Calculated properties

Crystal, Space group, Theory, Volume [Å³/atom]
CrAlGe, Fdd2, r2SCAN, 14.7
FeCuP, #129, HSE06, 11.9
SnS2, Fd-3m, r2SCAN, 23.7
Sc2ZrO, #65, r2SCAN, 17.9